Calculated properties

- MoW5Ta6 (Immm): PET-OMAD-S (machine-learned potential) cell volume V 395.8 Å³, number of atoms in the cell 24